Calculations on a (10-10) film of Zr6CO2 (about 15 Å thick (on the ordered crystal's own axes), with Se for the outermost O) with HSE06 yield a D(E) averaged from about 0.2 eV below to about 0.2 eV above E_F of 0.598 states/eV per atom.
Calculations on Ba2TiSe4 (P21/m) with r2SCAN+rVV10 yield a root mean square displacement (RMSD) of Se along the crystallographic a axis at 298 K of 0.130 Å, a b-axis RMS displacement of Se at 298 K of 0.138 Å and a square root of the c-axis mean-square displacement (MSD) of Se at 298 K of 0.120 Å.
With r²SCAN, we obtain for Sc4Zn2Ga5 (P2/m) a real part of the relative permittivity at 633 nm of 0.54 and an imaginary permittivity ε″ at 633 nm of 16.
Calculations on Ta2Ir5RuGe4 (I4/mmm) (+0.8% biaxial strain in the (001) plane) with HSE06 yield an atomic volume of 14.6 Å³/atom.
Calculations on a germanium-on-antimony substitution in half-Heusler VRuSb with r2SCAN with HSE06 band edges yield a transition level ε(0/-) measured from the VBM of 0.01 eV and a transition level ε(0/-) measured down from the CBM of 1.16 eV.
With HSE06, we obtain for Sr4Hf3Si(BO3)8 (R-3) a calculated VBM–CBM gap of 6.81 eV.
Calculations on TaNi2Sb2 (Pnma) with r2SCAN+rVV10 yield a density of states at the Fermi energy including spin-orbit interaction of 0.52 per eV per atom.
With r²SCAN, we obtain for BaSnSi2O6 (Cmcm) (at 600 K) a force from third-order IFCs as % of that from second-order IFCs at classical thermal displacements of 19, a four-phonon percentage of the total scattering rate of heat-carrying phonons of 19 and a percentage of lattice thermal conductivity from wave-like tunnelling of 27.
Calculations on LiLuF4 (P2/c) with SevenNet-0+D3(BJ) (machine-learned potential) yield an atomic volume of 11.3 Å³/atom.
Calculations on CsMgAlF6 (Imma) with r²SCAN yield an energy above hull (E_hull) of 0.0 meV per atom, a cohesive energy E_c of 5.01 eV per atom and a mass density of 3.90 g/cm3.
With SevenNet-0 (machine-learned potential), we obtain for ordered W0.6Mo0.4C (P-6m2) a polycrystalline shear modulus in the Voigt-Reuss-Hill approximation of 138.8 GPa, a Young's modulus (Voigt–Reuss–Hill average) of 371.2 GPa, an elastic stiffness coefficient c11 of 510.1 GPa, an elastic stiffness coefficient c12 of 292.5 GPa, an elastic stiffness coefficient c13 of 271.6 GPa and an elastic stiffness coefficient c33 of 781.7 GPa.
With r²SCAN, we obtain for Ti3VC4 (Cmmm) an average linear thermal expansivity at room temperature of 6.8 ×10⁻⁶ K⁻¹, a mean α_L (300–1000 K) of 8.4 ×10⁻⁶ K⁻¹, a mean linear CTE at room temperature (full QHA) of 7.0 ×10⁻⁶ K⁻¹, an electronic component α_e of the coefficient of thermal expansion of 0.1 ×10⁻⁶ K⁻¹, an average Gruneisen parameter at room temperature of 1.87 and a thermal pressure coefficient γ_V at room temperature of 5.5 MPa/K.